DFT results

| Formula | Space group | Method | Remark | Result |
|---|---|---|---|---|
| Pb7Ge4Si | P3m1 | LDA | - | unit cell volume 377.4 Å³; number of atoms in the cell 12; volume per atom 31.45 Å³ |
| WC-type HfS | P-6m2 | PBEsol | - | unit cell volume 33.28 Å³; number of formula units Z 1 |
| TiCl2 | Fm-3m | PBE | - | unit cell volume 244.6 Å³; number of formula units Z 4; volume per atom 20.38 Å³ |
| Ag4VF7 | Cm | PBE+U | - | unit cell volume 457.4 Å³; number of atoms in the cell 24; volume per atom 19.06 Å³ |
| Cd2SeTe | P4/nmm | PET-OMat-S (machine-learned potential) | - | unit cell volume 211.5 Å³; number of formula units Z 2 |
| Cs4ZnSe3 | P21/m | r2SCAN+rVV10 | - | unit cell volume (Z = 2) 655.4 Å³ |
| half-Heusler TiCoAs | F-43m | r2SCAN | - | unit cell volume 173.0 Å³; number of atoms in the cell 12 |
| calcium silicide CaSi2 | Fddd | PET-OMAD-S (machine-learned potential) | - | unit cell volume (Z = 8) 478.8 Å³ |
| beryllium mercury sulfide BeHgS2 | Pmc2_1 | PET-OMAD-S (machine-learned potential) | - | unit cell volume (Z = 2) 151.3 Å³; volume per atom 18.91 Å³ |
| intermetallic PtCuAl2 | Imm2 | r2SCAN | - | unit cell volume 112.7 Å³; number of atoms in the cell 8; volume per atom 14.08 Å³ |
| Ti4Ge3O | Cmmm | PBEsol+U | - | unit cell volume 248.7 Å³; number of atoms in the cell 16 |
| MgCd3Se3S | R3m | MACE-MPA-0 (machine-learned potential) | - | unit cell volume (hexagonal axes) 682.3 Å³; number of formula units Z 3 |
| MgCu2SiS2Se2 | Fmm2 | PBEsol | - | unit cell volume 633.8 Å³; number of formula units Z 4 |
| potassium nickel chloride KNiCl3 | Pm-3m | PBEsol | not the ground state; doubtful | unit cell volume (5 atoms) 101.4 Å³; volume per atom 20.29 Å³ |
| BaSi2O4S | F-43m | HSE06 | - | unit cell volume (32 atoms) 427.5 Å³ |
| bismuth scandium aluminum oxide Bi2ScAlO6 | P4/mmm | PBE | - | unit cell volume (10 atoms) 121.6 Å³; volume per atom 12.16 Å³ |